First-principles data

Crystal & Symmetry & System & Functional & Remark & Result \\
\hline
open-framework silicon (Si24) & - & Se_Si (site 1 of 3), substituted fraction x = 1/36 & SOGGA & doubtful & net spin magnetisation per cell 0.464 Bohr magnetons; highest spin magnetic moment among all atomic sites 0.033 Bohr magnetons \\
phenacite-type germanium nitride & - & Ni_Ge, doped with 4.17% nickel & r2SCAN & - & net spin magnetisation per cell 4 Bohr magnetons; highest spin magnetic moment among all atomic sites 1.850 Bohr magnetons \\
chalcopyrite magnesium germanium arsenide & - & Co_Mg, substituted fraction x = 1/8 & r2SCAN & - & net spin magnetisation per cell 3 Bohr magnetons; highest spin magnetic moment among all atomic sites 2.278 Bohr magnetons \\
VZnLa2O6 & #148 & Al_Zn, substituted fraction x = 1/4 & r²SCAN+D3(BJ)-ATM & - & net spin magnetisation per cell 5 Bohr magnetons; highest spin magnetic moment among all atomic sites 1.083 Bohr magnetons \\
NaCl-type radium oxide & - & La_Ra, substituted fraction x = 1/16 & HSE06 & doubtful & net spin magnetisation per cell 0.000 Bohr magnetons; highest spin magnetic moment among all atomic sites 0.000 Bohr magnetons \\
Ba5Cr5O14 & P-3m1 & W substituting for Cr (site 3 of 3), 1 in 5 & PBEsol & not the ground state & net spin magnetisation per cell 10 Bohr magnetons; highest spin magnetic moment among all atomic sites 2.409 Bohr magnetons \\
In3NiSc4 & #123 & Pb_In (site 1 of 2), substituted fraction x = 1/12 & BLYP & doubtful & net spin magnetisation per cell 0.005 Bohr magnetons \\
alpha-strontium metatantalate & - & Hf_Sr, substituted fraction x = 1/4 & PBEsol & doubtful: the cell isn't fully relaxed & net spin magnetisation per cell 0.000 Bohr magnetons; highest spin magnetic moment among all atomic sites 0.000 Bohr magnetons \\
VYO3 & #62 & Se_O (5-fold site), substituted fraction x = 1/24 & PBEsol+U & - & net spin magnetisation per cell 16 Bohr magnetons; highest spin magnetic moment among all atomic sites 1.830 Bohr magnetons \\
orthorhombic AgCNS & #58 & Co_Ag, substituted fraction x = 1/8 & PBEsol & - & net spin magnetisation per cell 2 Bohr magnetons; highest spin magnetic moment among all atomic sites 1.601 Bohr magnetons \\
GaS2 & #2 & Cd_Ga, substituted fraction x = 1/12 & optPBE-vdW & - & net spin magnetisation per cell 0.999 Bohr magnetons; highest spin magnetic moment among all atomic sites 0.192 Bohr magnetons \\
PdPt14Mn & #123 & V_Pt^0 (site 2 of 5), 32 atoms per supercell & r2SCAN & doubtful & net spin magnetisation per cell 13.73 Bohr magnetons \\
Ga5CoU & #123 & Co_i^0, 28 atoms per supercell & rVV10 & doubtful & net spin magnetisation per cell 6.707 Bohr magnetons \\
CdZnSnSe4 & I-4 & Sb substituting for Sn, 1 in 5 & PBEsol & doubtful: the moment doesn't fit the electron count, so bands are partly filled on this k-mesh & net spin magnetisation per cell 0.750 Bohr magnetons; highest spin magnetic moment among all atomic sites 0.094 Bohr magnetons \\
Bi2Ge3O9 & #176 & Sr_Bi, substituted fraction x = 1/4 & LDA & - & net spin magnetisation per cell 0.999 Bohr magnetons; highest spin magnetic moment among all atomic sites 0.125 Bohr magnetons \\
ZnN2F2 & #12 & C_N, substituted fraction x = 1/14 & MS-B86bl & - & net spin magnetisation per cell 1 Bohr magnetons; highest spin magnetic moment among all atomic sites 0.349 Bohr magnetons \\
ordered Sc0.125Ga0.625Al0.25N & #8 & Fe_Ga (site 5 of 5), substituted fraction x = 1/10 & mBEEF & - & net spin magnetisation per cell 5 Bohr magnetons; highest spin magnetic moment among all atomic sites 3.935 Bohr magnetons \\
Ru7Sc4Ge6 & #229 & Mn_Ru (6-fold site), substituted fraction x = 1/14 & MVS & doubtful & net spin magnetisation per cell 0.668 Bohr magnetons \\
ordered Hg0.5Zn0.5C2N2Se2 & #82 & B_C, substituted fraction x = 1/8 & LDA+U & - & net spin magnetisation per cell 1 Bohr magnetons; highest spin magnetic moment among all atomic sites 0.174 Bohr magnetons \\
ordered Mg0.5Cd0.25Hg0.25Se & #121 & Bi_Se, substituted fraction x = 1/16 & PBEsol & doubtful & net spin magnetisation per cell 0.333 Bohr magnetons; highest spin magnetic moment among all atomic sites 0.100 Bohr magnetons \\
zircon (ZrSiO4) & - & W_Si, substituted fraction x = 1/6 & PBEsol & - & net spin magnetisation per cell 1.999 Bohr magnetons; highest spin magnetic moment among all atomic sites 1.228 Bohr magnetons \\
wurtzite zinc sulfide & #186 & Hf_Zn, substituted fraction x = 1/18 & AM05 & doubtful: the moment doesn't fit the electron count, so bands are partly filled on this k-mesh & net spin magnetisation per cell 1.748 Bohr magnetons; highest spin magnetic moment among all atomic sites 0.879 Bohr magnetons \\
half-Heusler PtTiGe & #216 & Rh_Ti, substituted fraction x = 1/8 & r2SCAN & - & net spin magnetisation per cell 1 Bohr magnetons; highest spin magnetic moment among all atomic sites 0.627 Bohr magnetons \\
KMnSbI6 & P312 & neutral Sb-on-I antisite, 27-atom cell & LDA & doubtful: the run may have ended in a false, metastable or unconverged electronic or spin state & net spin magnetisation per cell 15 Bohr magnetons \\
Mg3BN3 & P4/mmm & Na substituting for Mg (5-fold site), 1 in 24 & r2SCAN & doubtful & net spin magnetisation per cell 1 Bohr magnetons \\
CoBaSi & #129 & Ba_i^0, 24 atoms per supercell & PBEsol & doubtful & net spin magnetisation per cell 0.000 Bohr magnetons \\
HgLiFrSe2 & #119 & Bi_Se, substituted fraction x = 1/10 & LDA & - & net spin magnetisation per cell 0.997 Bohr magnetons; highest spin magnetic moment among all atomic sites 0.409 Bohr magnetons \\
LaCsS2 & #166 & P_S, substituted fraction x = 1/14 & PBEsol & - & net spin magnetisation per cell 1 Bohr magnetons; highest spin magnetic moment among all atomic sites 0.240 Bohr magnetons \\
chalcopyrite zinc tin arsenide & #122 & Fe_Zn, substituted fraction x = 1/8 & r2SCAN & - & net spin magnetisation per cell 4 Bohr magnetons; highest spin magnetic moment among all atomic sites 3.276 Bohr magnetons \\
copper metasilicate & #51 & Ca_Cu, substituted fraction x = 1/8 & mBEEF & not the ground state & net spin magnetisation per cell 7 Bohr magnetons; highest spin magnetic moment among all atomic sites 0.723 Bohr magnetons \\
Ba3P2O8 & #166 & Si_P, substituted fraction x = 1/8 & r2SCAN & - & net spin magnetisation per cell 1 Bohr magnetons; highest spin magnetic moment among all atomic sites 0.300 Bohr magnetons \\
triclinic bismuth tantalate & - & C_O (site 2 of 8), doped with 6.25% carbon & r2SCAN & - & net spin magnetisation per cell 2 Bohr magnetons \\